DFT results

Task: estimate the r²SCAN's bands fitted to HSE06's (with spin-orbit coupling) result for InSbSe₃ (space group #11).
Answer: input bandgap (HSE06+SOC) 0.84 eV

Task: estimate the r²SCAN's bands fitted to HSE06's (with spin-orbit coupling) result for MgZnSb₂ (space group #29) (temperature: 600, bands: hse06, carriers: holes, doping: 19).
Answer: input bandgap (HSE06+SOC) 0.63 eV